First-principles data

Task: estimate the r2SCAN+rVV10 with HSE06 band edges result for the orthorhombic Pb2OClF(010)/cubic LaN(100) heterojunction.
Answer: VBO (film relative to the substrate) -2.70 eV and CBO (film relative to the substrate) -0.00991 eV

Task: estimate the r2SCAN+rVV10 result for rhombohedral Au2Sb3 in #166.
Answer: average Bader charge of Au -0.54 e and average Bader charge of Sb 0.36 e

Task: estimate the r2SCAN + SOC result for mobile electrons in rhombohedral V2Ba3S8 in #166 (remark: The undoped crystal's own electrons and holes change the coefficient by 10 μV/K or more up to 10¹⁸ per cm³ at 900 K, and the second set's often at heavier doping and lower temperature too. Those values hang on the gap, and on giving electrons and holes the same relaxation time. r2SCAN usually makes a gap too narrow. HSE06 gives these bands a gap of 2.12 eV).
Answer: 300 K Seebeck coefficient when doped to 1e+18 carriers per cubic centimeter -691 μV/K, 300 K Seebeck coefficient when doped to 1e+19 carriers per cubic centimeter -493 μV/K, 300 K Seebeck coefficient when doped to 1e+20 carriers per cubic centimeter -295 μV/K and 300 K Seebeck coefficient when doped to 1e+21 carriers per cubic centimeter -105 μV/K

Q: What does DFT-HSE06 give for Be4SO3 in Amm2 (-1% biaxial strain in the (001) plane)?
A: The theoretical electronic band gap is 4.1 eV.

Task: estimate the r2SCAN with HSE06 band edges result for RhO2/GaN(000-1) (remark: this method failed its lab check).
Answer: Schottky barrier Φn 1.74 eV and Schottky barrier Φp 1.42 eV

Q: What does DFT-r2SCAN give for a-Co-Ta-Zr (20 at.% Ta and 9 at.% Zr, balance Co) (remark: a learned potential made the glass)?
A: The constant-volume specific heat (harmonic approximation, 100 K) is 0.178 J g⁻¹ K⁻¹, the constant-volume specific heat (harmonic approximation, 150 K) is 0.227 J g⁻¹ K⁻¹, the constant-volume specific heat (harmonic approximation, 200 K) is 0.251 J g⁻¹ K⁻¹, the constant-volume specific heat (harmonic approximation, 250 K) is 0.263 J g⁻¹ K⁻¹, the constant-volume specific heat (harmonic approximation, 300 K) is 0.270 J g⁻¹ K⁻¹ and the constant-volume specific heat (harmonic approximation, 400 K) is 0.278 J g⁻¹ K⁻¹.

Task: estimate the DFT-HSE06 result for O vacancy in SmBO3 in P-1 (site 2i at 0.03 0.03 0.77) (remark: further charges may be stable; 4f levels left out).
Answer: (2+/0) charge transition level above the VBM 4.15 eV, (2+/0) charge transition level below the CBM 2.82 eV, (0/-) charge transition level above the VBM 5.79 eV, (0/-) charge transition level below the CBM 1.18 eV, (-/2-) charge transition level above the VBM 5.86 eV and (-/2-) charge transition level below the CBM 1.10 eV

Task: estimate the DFT-r2SCAN result for a (101)-oriented surface of tetragonal magnesium germanium phosphide in #115 (remark: may be polar).
Answer: surface energy per unit area 0.7 J m⁻²

Q: What does DFT-r2SCAN give for trigonal Hf7AgB12Bi in #156?
A: The weighted surface energy of the Wulff shape is 0.85 J m⁻², the Wulff area fraction of the main facet family is 79 % and the elongation of the equilibrium crystal shape is 1.

Q: What does DFT-HSE06 give for triclinic Zn2Cu4Ge2S4Te3Se in #1?
A: The theoretical electronic band gap is 1.1 eV.

Task: estimate the DFT-r2SCAN result for monoclinic NiTaHfP in #11.
Answer: elastic stiffness C44 154 GPa, elastic stiffness C55 107 GPa, elastic stiffness C66 130 GPa, elastic stiffness C15 -6.4 GPa, elastic stiffness C25 2.3 GPa and elastic stiffness C35 17.3 GPa

Q: What does r2SCAN+rVV10 shifted to the HSE06 gap give for TcOF4 in P63/m?
A: The index of refraction at 589 nm for light polarized perpendicular to the c-axis is 1.77 and the refractive index at 589 nm for light polarized along c is 1.71.

Q: What does DFT-r2SCAN give for tetragonal calcium indium sulfide in #91?
A: The band-gap shift per unit pressure is 69.4 meV/GPa, the theoretical bandgap volume deformation potential αV is -4.75 eV, the theoretical hydrostatic deformation potential of the lowest direct gap (dE/d ln V) is -4.75 eV and the bulk modulus B is 68.5 GPa.

Task: estimate the DFT-r2SCAN result for monoclinic Au2Ca2Ge in #15.
Answer: Au 5d orbital occupancy per atom 9.8, mean energy of the filled gold 5d states measured from the Fermi level -5.09 eV, Ge 4s orbital occupancy per atom 1.7, mean energy of the filled germanium 4s states measured from the Fermi level -8.46 eV, Ge 4p orbital occupancy per atom 3.8 and mean energy of the filled germanium 4p states measured from the Fermi level -2.60 eV

Q: What does r2SCAN+rVV10 give for triclinic C9H9ClCuN5 in #2?
A: The K/G is 2.29, the longitudinal wave velocity is 4.27 km s⁻¹, the transverse wave speed cT is 2.24 km s⁻¹, the average elastic wave velocity vm is 2.51 km s⁻¹, the Debye temperature θD is 345 K and the lower limit of lattice thermal conductivity is 1.0 W m⁻¹ K⁻¹.

Task: estimate the r2SCAN with HSE06 band edges result for Ho on Pb's site in PbTeO3 in P41 (in the growth that favours it most).
Answer: formation energy E_f of the defect with charge +1 for a Fermi level at the top of the valence band -1.28 eV, formation energy E_f of the defect with charge 0 for a Fermi level at the top of the valence band 1.94 eV and formation energy E_f of the defect with charge -1 for a Fermi level at the top of the valence band 5.25 eV